DFT-PBEsol predicts that ScIn<sub>3</sub>Ga<sub>4</sub>O<sub>12</sub> in C2/m, no. 12 has a cell volume of 456.5 Å³ and a number of formula units Z of 2.